Computed values

According to r²SCAN+D3(BJ), C3H12InN (space group #160) (remark: doubtful: it relaxed to a cell whose proportions differ from the given one's by over 8%) has a volume of the conventional unit cell (hexagonal axes) of 524.9 Å³ and a number of atoms in the cell of 51. According to DFT-r2SCAN, In3Al2P4Sb (space group #44) has a conventional cell volume of 503.5 Å³ and a number of formula units Z of 2. According to PET-MAD-S 1.6 (machine-learned potential), HfSnS4 (space group Imma) has a unit-cell volume of 562.8 Å³, a number of atoms in the cell of 24 and a volume per atom of 23.45 Å³. At the DFT (LDA) level, CsCl-type VRu shows a cell volume (Z = 1) of 25.84 Å³. At the HSE06+D3(BJ) level, In4O4I3Br (space group #8) shows a volume of the conventional unit cell of 532.0 Å³ and a number of formula units Z of 2. According to DFT (LDA), HfRuCoAl (space group #216) has a volume of the conventional unit cell of 219.1 Å³ and a number of formula units Z of 4. At the DFT-r2SCAN level, La5Ge2Si (space group #140) shows a cell volume V (Z = 4) of 921.6 Å³. According to PET-OMat-S+D3(BJ) (machine-learned potential), Ga2TeSe (space group #187) has a unit cell volume of 217.5 Å³ and a number of formula units Z of 2. At the DFT-PBEsol level, Hf6Al2C (space group #225) shows a volume of the unit cell of 670.8 Å³, a number of atoms in the cell of 36 and a volume per atom of 18.63 Å³. At the DFT-PBEsol level, Li4Na2HgPb (space group #123) shows a cell volume V (8 atoms) of 164.0 Å³. According to BEEF-vdW, defect chalcopyrite HgGa2S4 has a volume of the conventional unit cell of 336.2 Å³ and a number of atoms in the cell of 14. According to DFT-PBE, chalcopyrite CdGeAs2 has a unit-cell volume of 422.9 Å³ and a number of formula units Z of 4. At the PET-OMat-S (machine-learned potential) level, SrLi2Ni (space group #63) shows a volume of the conventional unit cell (Z = 4) of 354.7 Å³ and a volume per atom of 22.17 Å³. According to DFT-r2SCAN, CuGaGe2As4 (space group #82) has a unit cell volume of 354.6 Å³ and a number of formula units Z of 2. According to DFT-r2SCAN, AuGa (space group #62) has a unit cell volume of 141.9 Å³, a number of formula units Z of 4 and a volume per atom of 17.74 Å³. According to HSE06+D3(BJ), C5H4N2Se2 (space group #11) has a cell volume V of 303.7 Å³ and a number of formula units Z of 2. According to r²SCAN+rVV10, Er2Mo2C3 (space group #12) has a volume of the conventional unit cell (Z = 2) of 200.3 Å³. According to DFT-r2SCAN, MgTa4Se8 (space group C2/m) has a volume of the conventional unit cell (Z = 2) of 576.9 Å³ and a volume per atom of 22.19 Å³. According to DFT-PBE, Cu2InScO4 (space group #12) has a unit cell volume (16 atoms) of 221.4 Å³. According to r²SCAN+D3(BJ), Bi2Te3-type In2Te3 (space group #166) has a unit-cell volume (hexagonal axes) of 462.9 Å³ and a number of atoms in the cell of 15. According to SevenNet-l3i5 (machine-learned potential), Pd3Cu2In (space group Cmmm) (remark: doubtful: it relaxed to a cell whose proportions differ from the given one's by over 8%) has a cell volume (24 atoms) of 360.7 Å³ and a volume per atom of 15.03 Å³. At the DFT (LDA) level, B1 YN shows a cell volume V (8 atoms) of 111.4 Å³. According to rev-vdW-DF2, W2MoS2Se2Te2 (space group #156) has a unit-cell volume of 195.9 Å³ and a number of formula units Z of 1. At the DFT-r2SCAN level, Li4CeSm3S8 (space group R-3m) shows a conventional cell volume (hexagonal axes, Z = 3) of 1044 Å³.